First-principles data

Compound, Symmetry, Method, Thin-film extinction coefficient (k) at λ = 193 nm, "n (film, λ = 193 nm)"
LiLaNdSbO₆, "P1̄, No. 2", "r2SCAN with the gap of HSE06, with independent particles", 0.15, 2.66
ErMg5Rh6, Cmmm, "r2SCAN, with independent particles", 1.54, 1.26